GGA-PBEsol predicts that monoclinic Au₈AgSi₂ in C2/m has a unit-cell volume of 369.0 Å³ and a number of formula units Z of 2.